DFT results

crystal	symmetry	case	theory	work function φ [eV]
Ag8In	I4/mmm, no. 139	(211) surface plane	r2SCAN meta-GGA	4.1